Simulation summary

| Compound | Symmetry | Case | Functional | Energy of cleavage [J/m²] |
|---|---|---|---|---|
| GeSSe$_{7}$Sn$_{3}$ | Pm, monoclinic | free-standing 2D crystal, 2 layers | SevenNet-0+D3(BJ) (machine-learned potential) | 0.31 |